First-principles data

1. LaSc(PO4)2 (space group P-3m1, trigonal): r2SCAN volume of the unit cell (Z = 1) 160.4 Å³